DFT results

TiCr2 [Fd-3m] | r2SCAN+rVV10 | unit cell volume (24 atoms) 315.4 Å³ | volume per atom 13.14 Å³
CdHg2S3 [P1] | r2SCAN+D3(BJ) | unit cell volume 272.1 Å³ | number of formula units Z 2 | volume per atom 22.67 Å³
AgGaS2 [P3m1] | TPSS | cell volume (Z = 1) 76.38 Å³
Ca2SiO4 (dicalcium silicate) [No. 14] | r2SCAN | unit-cell volume 376.8 Å³ | number of formula units Z 4
CaFe2O4 (calcium ferrite) [No. 36] | HSE06 | unit cell volume (Z = 8) 753.2 Å³
In1 Ir3 Mg2 Ru3 Sn3 [No. 44] | r2SCAN | cell volume (24 atoms) 381.0 Å³
Cd6S3SeTe2 [P3m1] | PBEsol | cell volume V (12 atoms) 339.8 Å³
K1 Rb3 Se2 [No. 115] | HSE06 | cell volume V (6 atoms) 254.3 Å³